Simulation summary

tetragonal AuPt [P4/mmm] was studied in DFT-PBE, where its enthalpy of mixing ΔH$_{mix}$ with respect to pure Fm$\bar{3}$m platinum and Fm$\bar{3}$m gold equals 79.05 meV per atom.